crystal & symmetry & case & functional & remark & energy of formation [eV] \\
\hline
Mg3NbCo8 & P3m1 & neutral Mg vacancy (next to 12 Co, 1 Mg and 3 Nb), 36-atom cell, from the pure elements & r2SCAN & - & 2.1 \\
Heusler Co$_{2}$GaMn & - & neutral missing Ga atom ($\mathrm{V_{Ga}}$), Ga-rich regime & r2SCAN & ends as Co on Ga's site beside a vacancy of Co & 1.9 \\